Calculated properties

At the r2SCAN+rVV10 with HSE06 band edges level, Ag2SnSeS2 (Cmc2_1, #36) shows a p-type pinning energy E_pin(p) − E_VBM of -0.09 eV.

At the r2SCAN+rVV10 with HSE06 band edges level, chalcopyrite AgInSe2 (I-42d, #122) shows a p-type pinning energy E_pin(p) − E_VBM of -0.02 eV and an n-type pinning energy below the conduction band minimum of -0.13 eV.

According to r2SCAN+rVV10 with HSE06 band edges, Ca5Ga2Sb6 (Pbam) has a p-type pinning energy E_pin(p) − E_VBM of -0.70 eV and an n-type pinning energy below the conduction band minimum of -0.46 eV.

At the r2SCAN+rVV10 with HSE06 band edges level, stibnite Sb2S3 (Pnma, #62) shows a p-type pinning energy E_pin(p) − E_VBM of 0.29 eV and an n-type pinning energy below the conduction band minimum of 0.51 eV.